PBEsol predicts that Al2InSb3 (space group Imm2) has a unit cell volume of 371.4 Å³ and a number of atoms in the cell of 12.
r²SCAN gives SnCd2Ag4GeS8 (space group Pm) a volume of the unit cell of 380.2 Å³, a number of formula units Z of 1 and a volume per atom of 23.76 Å³.
r2SCAN+U gives Mn3NiCu2O8 (space group P4332) a volume of the unit cell of 568.4 Å³, a number of atoms in the cell of 56 and a volume per atom of 10.15 Å³.
PBE gives Fe2PtCo (space group P2/m) a unit cell volume (Z = 1) of 51.24 Å³.
r2SCAN+rVV10 gives Cu2Ni3Ag (space group P-3m1) a volume of the conventional unit cell (Z = 2) of 140.9 Å³.
MACE-MPA-0 (machine-learned potential) gives Ga2AuMn (space group Pmma) a volume of the conventional unit cell of 130.7 Å³, a number of formula units Z of 2 and a volume per atom of 16.34 Å³.
r2SCAN+D3(BJ) predicts that WCu6Ti5 (space group Cmmm) has a cell volume of 332.1 Å³ and a number of atoms in the cell of 24.
PBEsol predicts that InScY6N8 (space group C2/m) has a unit cell volume of 437.9 Å³ and a number of formula units Z of 2.
r²SCAN gives BeZn2SeTeS (space group Cm) a unit-cell volume (Z = 4) of 517.9 Å³.
PBE gives Ti2BiLaO6 (space group R32) a volume of the unit cell (hexagonal axes) of 373.0 Å³ and a number of formula units Z of 3.
r2SCANh gives Er2Be2SiO7 (space group P-421m) a unit cell volume of 244.8 Å³, a number of atoms in the cell of 24 and a volume per atom of 10.20 Å³.
HSE06 predicts that In5Mg3Pt4 (space group P-43m) has a unit cell volume of 256.2 Å³ and a number of atoms in the cell of 12.
PBEsol predicts that Mg2CaSb2 (space group P-3m1) has a unit-cell volume (Z = 1) of 138.8 Å³.
r²SCAN predicts that NaCaBO3 (space group P-62m) has a unit cell volume (Z = 3) of 225.4 Å³.
PET-OMAD-S (machine-learned potential) predicts that Al2Ag2SSe3 (space group C2) has a conventional cell volume of 369.4 Å³, a number of formula units Z of 2 and a volume per atom of 23.09 Å³.
r²SCAN gives δ′-SrSiO3 (space group P21/c) a unit cell volume (40 atoms) of 546.0 Å³.
PET-OMat-S (machine-learned potential) gives TiZrSi (space group P4/nmm) a unit cell volume (6 atoms) of 106.2 Å³.
r²SCAN gives BaPbB2O6 (space group R-3) a unit-cell volume (hexagonal axes, 30 atoms) of 411.9 Å³.
revTPSS predicts that LiRbCsSb (space group P21/m) has a cell volume of 333.8 Å³ and a number of atoms in the cell of 8.
r2SCAN+U predicts that Co4BaSb2O12 (space group I4/m) has a volume of the conventional unit cell of 853.5 Å³ and a number of formula units Z of 4.
r²SCAN predicts that TiNi15Cu14H16 (space group P4) has a cell volume of 365.7 Å³ and a number of formula units Z of 1.
PET-MAD-S 1.6 (machine-learned potential) predicts that Al2Ga3P5 (space group R3m) has a unit cell volume (hexagonal axes) of 610.5 Å³ and a number of formula units Z of 3.
PET-OMat-S (machine-learned potential) gives YRh4Si6 (space group I-42m) a unit cell volume (Z = 2) of 359.7 Å³ and a volume per atom of 16.35 Å³.
PBEsol gives Al2InGaN4 (space group C2/m) a unit cell volume of 154.9 Å³, a number of formula units Z of 2 and a volume per atom of 9.683 Å³.
PBEsol gives Ba3NF3 (space group P21/m) a volume of the conventional unit cell (Z = 2) of 310.4 Å³.
HSE06 gives InNiTi (space group P63/mmc) a unit cell volume of 93.16 Å³, a number of formula units Z of 2 and a volume per atom of 15.53 Å³.
r²SCAN predicts that ZnAu3Ba2 (space group P6/mmm) has a unit-cell volume of 337.8 Å³ and a number of formula units Z of 2.
r2SCAN+D3(BJ) predicts that layered hexagonal AlN has a unit-cell volume of 38.44 Å³ and a number of formula units Z of 2.
r2SCAN+D3(BJ)-ATM predicts that AgSbS2 (space group Pnma) has a unit-cell volume (Z = 4) of 373.6 Å³.
PBEsol gives TaTiSi4 (space group P21/m) a cell volume (12 atoms) of 171.5 Å³.
HSE06 gives YGe (space group P21/m) a cell volume of 90.49 Å³ and a number of atoms in the cell of 4.
SevenNet-l3i5 (machine-learned potential) gives Ni4SiGe3 (space group Pm) a volume of the conventional unit cell of 105.7 Å³, a number of atoms in the cell of 8 and a volume per atom of 13.21 Å³.